First-principles data

* MgSiTeO6 in P-31c: DFT (r2SCAN) Mg root mean square displacement (1D RMSD) at 298 K 0.076 Å, Si root mean square displacement (1D RMSD) at 298 K 0.058 Å, Te root mean square displacement (1D RMSD) at 298 K 0.052 Å, O root mean square displacement (1D RMSD) at 298 K 0.067 Å
* PdCo3 in P63/mmc: DFT (r2SCAN) electric field gradient (EFG) Vzz at cobalt nuclei 1.15 ×10²¹ V/m², (Vxx − Vyy)/Vzz at the Co site 0.35, size of the Co NMR quadrupolar coupling CQ 11.7 MHz, highest pure quadrupole resonance frequency of cobalt 2.47 MHz
* IrAlO3 in R3c: DFT (r2SCAN) net spin moment 0.00 Bohr magnetons per atom
* MgZnGe2O6 in C2/c: DFT (r2SCAN) electron effective mass in a direction tilted 4 degrees from the perpendicular to the ab plane 0.31 m_0, conduction-band effective mass at 4° from the a axis 0.35 m_0, electron effective mass along [010] 0.37 m_0
* HfZr2N in Cmc21: DFT (r2SCAN) V/N 17.9 Å³ per atom
* RuUH5 in Immm: DFT (r2SCAN) unscreened Drude plasma energy 3.00 eV, minimum unscreened plasma energy over polarizations 0.33 eV, position of the lowest plasmon resonance 16.06 eV, solar absorptance of an opaque sample 63 %, luminous transmittance T_lum for a 10 nm thin film 63 %, spectral extent of optical hyperbolicity 1.12 eV
* Pd3Ca2As3 in Immm: DFT (r2SCAN) calcium 3d density of states at the Fermi energy per eV per calcium atom 0.17, palladium 4d density of states at the Fermi energy per eV per palladium atom 0.31, arsenic 4s density of states at the Fermi energy per eV per arsenic atom 0.025, arsenic 4p density of states at the Fermi energy per eV per arsenic atom 0.36
* ScGeSbO6 in P42nm, point defect Cr_Sc, at the allowed chemical potentials that minimize its formation energy: r2SCAN with HSE06 band edges (remark: further charges may be stable; Its formation energy is below zero at every Fermi level, so either the crystal takes up this defect in bulk, or a competing phase that would limit it isn't listed) formation energy in the +3 charge state with the Fermi level at the valence band maximum -1.71 eV, formation energy in the +2 charge state with the Fermi level at the valence band maximum -2.16 eV, formation energy in the +1 charge state with the Fermi level at the valence band maximum -1.66 eV, formation energy in the 0 charge state with the Fermi level at the valence band maximum -0.31 eV
* PtCo in R-3m, at 9 GPa: vdW-DF2 DOS within ~0.2 eV of EF 1.009 states/eV per atom, mean Fermi velocity ⟨vF⟩ 4.066 10⁵ m/s, spin polarization near the Fermi level -64.83 %, maximum local spin moment 1.794 Bohr magnetons; vs experimental value: PtCo (CuAuI type, P4/mmm) at ambient pressure: ordered moment = 1.6 μB (for Co, ordered)
* AuRb(100) surface in Pm-3m, outermost layer a half-occupied layer of Rb, subsurface Au, from the bulk band edges: hybrid DFT (HSE06) (remark: The ionisation energy lies outside the usual range, so it may be wrong) surface ionization energy 1.40 eV
* Mn4MgO8 in P-1: r2SCAN+U mean Bader basin volume V_Bader of Mg 4.8 Å3, mean Bader basin volume V_Bader of Mn 7.4 Å3, mean Bader basin volume V_Bader of O 13.7 Å3
* ZnMg2P2 in P3m1, point defect v_Zn, at the allowed chemical potentials that minimize its formation energy: r2SCAN with HSE06 band edges (remark: further charges may be stable) defect formation enthalpy with the Fermi energy at midgap 0.66 eV
* Au6CuNi in I4/mmm: DFT (r2SCAN) small-sphere absorption in water over the 400–700 nm range 24 μm²/μm³, small-sphere absorption in water over the 700–1350 nm range 3.3 μm²/μm³
* SnWO5 in C2, In substituting for Sn, 1 in 4: GAM (remark: doubtful: it includes the strain energy of another functional's geometry) substitutional energy 1.91 eV
* Ca5AuPb4 in P4/mmm: DFT (r2SCAN) maximum ρλ over the transport axes 58.3 ×10⁻¹⁶ Ω m²
* Ag2Pt5Mn in I4/mmm: DFT (r2SCAN) maximum ρλ over the transport axes 26.7 ×10⁻¹⁶ Ω m², spin polarization P of the electric current 25 %
* GaZnMg14 in P-6m2: DFT (r2SCAN) plasma energy ħω_p 5.62 eV, √⟨v_F²⟩ 8.60 ×10⁵ m/s, ρλ 14.1 ×10⁻¹⁶ Ω m², smallest intraband plasma frequency 5.49 eV, max. plasma freq. 5.88 eV, product of bulk resistivity and mean free path (ρ0λ) along the optimal axis 13.1 ×10⁻¹⁶ Ω m²
* Pd2Rh2Ce2LaSi4 in Immm: DFT (r2SCAN) electronic DOS at the Fermi energy 0.66 per eV per atom
* IrCoMg4La2 in Amm2: DFT (r2SCAN) N(EF) with SOC 0.55 per eV per atom, spin-orbit-corrected cohesive energy E_coh 3.44 eV atom⁻¹
* TiCu2Te3 in C2/m, point defect v_Cu, Wyckoff position 4i (0.29, 0, 0.57), at the chemical potential limit that most favours the defect: r2SCAN with HSE06 band edges defect formation enthalpy with the Fermi energy at midgap -0.02 eV
* CuNi2PdSc4 in R-3m: r2SCAN-L DOS within ~0.2 eV of EF 0.663 states/eV per atom
* MgZn2Te3 in Cc, Zn on Te's site, site 4a at 0.37 0.24 0.63: hybrid DFT (HSE06) (+2/+1) double donor level above the valence band 1.05 eV, (+2/+1) double donor level below the conduction band 1.54 eV, (+1/0) donor level above the valence band 1.07 eV, (+1/0) donor level below the conduction band 1.51 eV, (0/-1) acceptor level above the valence band 1.75 eV, (0/-1) acceptor level below the conduction band 0.83 eV
* Ag2NaRbBr4 in I222: hybrid DFT (HSE06) theoretical bandgap energy 2.55 eV
* AgGaO2 in Pna21: derived from AMSET without the carriers' screening of phonons (r2SCAN's bands fitted to HSE06's, with spin-orbit coupling), and from the phonons' Boltzmann equation (r2SCAN) peak p-type ZT at 600 K with the lattice thermal conductivity scaled from 300 K 0.15
* AlCuSiSe4 in I-4: DFT (r2SCAN) K 45.1 GPa
* La2RhIrAs2O2 in P-4m2: DFT (r2SCAN) electric field gradient (EFG) Vzz at lanthanum nuclei 4.26 ×10²¹ V/m², (Vxx − Vyy)/Vzz at the La site 0.06, size of the La NMR quadrupolar coupling CQ 21.2 MHz, highest pure quadrupole resonance frequency of lanthanum 4.54 MHz, (Vxx − Vyy)/Vzz at the Rh site 0.00
* ZrPo in P63/mmc: DFT (r2SCAN) elastic modulus c11 117 GPa, elastic modulus c12 56.5 GPa, elastic modulus c13 68.8 GPa, elastic modulus c33 167 GPa, elastic modulus c44 93.9 GPa
* EuCs3Sb2O6 in P-3m1: DFT (r2SCAN) n(Cs 5p) per atom summed over filled states 5.9, cesium 5p band centre (filled states only, valence band top at zero) -7.34 eV, n(Eu 5d) per atom summed over filled states 1.3, europium 5d band centre (filled states only, valence band top at zero) -2.83 eV, n(Eu 4f) per atom summed over filled states 6.2, europium 4f band centre (filled states only, valence band top at zero) -0.87 eV
* Mo3Lu2O12 in C2/c: DFT (r2SCAN) effective mass of electrons 3.70 m_0
* AlTlSSe in Pm: r2SCAN+D3(BJ) effective mass of electrons 0.30 m_0
* Tb2S3 in Pnma, interstitial S: DD-RSH-CAM (remark: 4f levels left out) (+2/0) transition level above the valence band 0.90 eV, (+2/0) transition level below the conduction band 0.59 eV
* AlSc3Si2 in Immm: DFT (r2SCAN) longest Sc–neighbour distance in the first coordination sphere 3.216 Å